Computed values

Compound  Space group  Theory  Net moment per formula unit [μB]
HfTiSi  I4/mmm  DFT (PBE)  0.07